Calculated properties

r2SCAN meta-GGA gives orthorhombic BaCuF4 (No. 36) (remark: doubtful: this method may have relaxed the cell to another structure than the given one) a cell volume V of 338.9 Å³ and a number of atoms in the cell of 24. r2SCAN+rVV10 gives orthorhombic Cs3ICl6 (No. 55) a cell volume V (20 atoms) of 708.4 Å³ and a volume per atom of 35.42 Å³. r2SCAN meta-GGA gives rhombohedral Nb4Re (No. 166) a cell volume V (hexagonal axes, 15 atoms) of 257.4 Å³. GGA-PBEsol gives orthorhombic YGaCu2O4 (No. 44) a cell volume V of 415.8 Å³ and a number of atoms in the cell of 32. r2SCAN meta-GGA predicts that rhombohedral TlSrFe4O7 (No. 160) has a cell volume V (hexagonal axes, 39 atoms) of 575.2 Å³ and a volume per atom of 14.75 Å³. rev-vdW-DF2 gives arsenopyrite-type rhodium diantimonide a cell volume V (Z = 4) of 267.5 Å³ and a volume per atom of 22.29 Å³. r2SCAN meta-GGA gives monoclinic BiMgF5 (No. 14) a cell volume V (28 atoms) of 392.3 Å³. GGA-PBEsol predicts that tetragonal La2Rh4CoAs3 (No. 115) has a cell volume V (10 atoms) of 176.5 Å³. PET-MAD-S 1.6 (machine-learned potential) gives tetragonal YScAs (No. 129) a cell volume V (Z = 2) of 134.2 Å³ and a volume per atom of 22.37 Å³. GGA-PBEsol predicts that trigonal LiTlGeF6 (No. 149) has a cell volume V (Z = 1) of 139.7 Å³ and a volume per atom of 15.52 Å³. HSEsol predicts that rhombohedral RbLaS2 (No. 166) has a cell volume V (hexagonal axes) of 358.2 Å³, a number of atoms in the cell of 12 and a volume per atom of 29.85 Å³. SevenNet-0 (machine-learned potential) gives monoclinic MnCoPtAu6 (No. 8) a cell volume V of 301.4 Å³ and a number of formula units Z of 2.